| Formula | Space group | observed | Functional | Result |
|---|---|---|---|---|
| Ba3Cu2Sc2O5S2 | I4/mmm, no. 139 | - | r2SCAN | S_vib at 50 K 50 J/(mol K); S_vib at 100 K 143 J/(mol K); S_vib at 200 K 300 J/(mol K); S_vib at 298 K 416 J/(mol K); S_vib at 600 K 641 J/(mol K); S_vib at 1000 K 816 J/(mol K) |
| Au7In3 | P-3c1, no. 165 | Au7In3 (Au7In3 type, P-3): density 15.79 g/cm³ (measured density) | r2SCAN | energy above the convex hull 0.0 meV atom⁻¹; atomization energy per atom 3.29 eV atom⁻¹; N(EF) 0.24 per eV per atom; unrenormalized Sommerfeld coefficient γ0 5.6 mJ/(mol K²); density 14.91 g/cm^3; E_form (SOC) -0.172 eV atom⁻¹ |
| NiAuO2 | P63/mmc | - | r2SCAN+U | energy above the convex hull 0.0 meV atom⁻¹; N(EF) 0.52 per eV per atom; unrenormalized Sommerfeld coefficient γ0 4.92 mJ/(mol K²); density 10.32 g/cm^3; E_form (SOC) -0.773 eV atom⁻¹ |
| Ca2YRh | Amm2 | - | r2SCAN+rVV10 | energy above the convex hull 122 meV atom⁻¹; atomization energy per atom 3.96 eV atom⁻¹; N(EF) 0.58 per eV per atom; unrenormalized Sommerfeld coefficient γ0 5.48 mJ/(mol K²); density 3.63 g/cm^3 |